Formula  Space group  Theory  Result
TiNbCN  R3m, rhombohedral  r²SCAN  conventional cell volume (hexagonal axes) 125.2 Å³; number of atoms in the cell 12
TaOs3  Pm-3m  vdW-DF3-opt2  unit cell volume 59.75 Å³; number of atoms in the cell 4
Ag<sub>8</sub>Mg<sub>3</sub>Ga<sub>4</sub>WF<sub>28</sub>  Pm, monoclinic  r²SCAN  cell volume V 572.4 Å³; number of formula units Z 1; volume per atom 13.01 Å³
intermetallic Zr<sub>3</sub>Sn  Pmmn, orthorhombic  GGA-PBEsol  unit cell volume 173.3 Å³; number of formula units Z 2
intermetallic CoCu<sub>4</sub>  P-1, triclinic  GGA-PBEsol  unit-cell volume (5 atoms) 55.73 Å³; volume per atom 11.15 Å³
intermetallic AuGaSn  F-43m, cubic  GGA-PBEsol  unit cell volume (Z = 4) 261.6 Å³
UReO6  R-3  r2SCAN+rVV10  unit cell volume (hexagonal axes) 336.0 Å³; number of formula units Z 3; volume per atom 14.00 Å³
MnCo2Ge  Cmmm  GGA-PBEsol  unit cell volume 91.74 Å³; number of formula units Z 2
Cr2O3  R-3c  PET-OMat-S (machine-learned potential)  conventional cell volume (hexagonal axes, Z = 6) 309.0 Å³
cesium sodium phosphide Cs<sub>2</sub>NaP  P6<sub>3</sub>/mmc, hexagonal  r2SCAN+rVV10  volume of the conventional unit cell 298.2 Å³; number of formula units Z 2; volume per atom 37.28 Å³
Sr2Al2SiO7  P21  r²SCAN  volume of the unit cell 323.8 Å³; number of formula units Z 2; volume per atom 13.49 Å³
intermetallic RuIr<sub>2</sub>  Cmcm, orthorhombic  MACE-MPA-0 (machine-learned potential)  cell volume V 170.5 Å³; number of formula units Z 4; volume per atom 14.20 Å³
Pb3ZnSeTe3  Amm2  HSE  volume of the conventional unit cell (16 atoms) 528.5 Å³
intermetallic HfV<sub>2</sub>Mn  Immm, orthorhombic  PET-OMat-S (machine-learned potential)  unit cell volume 117.7 Å³; number of formula units Z 2
Si<sub>3</sub>Ge  P3m1, trigonal  rev-vdW-DF2  conventional cell volume 84.59 Å³; number of formula units Z 1; volume per atom 21.15 Å³
intermetallic GdCoAl<sub>5</sub>  Cmcm, orthorhombic  r2SCAN+rVV10  unit cell volume (Z = 4) 517.4 Å³
intermetallic Y<sub>5</sub>Zn<sub>3</sub>  P4/mmm, tetragonal  r²SCAN  unit cell volume (Z = 1) 203.4 Å³; volume per atom 25.43 Å³
In<sub>2</sub>Al<sub>5</sub>P<sub>3</sub>As<sub>4</sub>  R3m, rhombohedral  HSE  unit cell volume (hexagonal axes) 979.8 Å³; number of formula units Z 3; volume per atom 23.33 Å³
Sc<sub>2</sub>SiS  R-3m, rhombohedral  r²SCAN  volume of the conventional unit cell (hexagonal axes, Z = 3) 230.4 Å³
sodium copper arsenide Na<sub>3</sub>Cu<sub>3</sub>As<sub>2</sub>  R-3m, rhombohedral  GGA-PBE  unit cell volume (hexagonal axes) 480.5 Å³; number of atoms in the cell 24
CdZnSSe  P3m1  GGA-PBEsol  unit cell volume 93.83 Å³; number of formula units Z 1
Ga2ScInN4  P2/m  r²SCAN  volume of the unit cell 85.95 Å³; number of atoms in the cell 8
Ce2PmSmN4  P2/m  r²SCAN  cell volume V (8 atoms) 130.4 Å³
intermetallic Li<sub>2</sub>GdIn<sub>4</sub>  Pnma, orthorhombic  PBE+U  volume of the unit cell 634.2 Å³; number of formula units Z 4